According to r²SCAN, Na2Hg2OsO6 [C2/m] has a cell volume V of 352.0 Å³ and a number of atoms in the cell of 22.
At the r²SCAN level, Y3Zr2N4 [P-3m1] shows a cell volume V of 136.9 Å³, a number of formula units Z of 1 and a volume per atom of 15.21 Å³.
According to r²SCAN+rVV10, AuNiSb [F-43m] has a cell volume V (12 atoms) of 216.4 Å³.
At the HSEsol level, ordered Cs<sub>0.8</sub>Rb<sub>0.2</sub>Br [R-3m, No. 166] shows a cell volume V (hexagonal axes, 30 atoms) of 1126 Å³.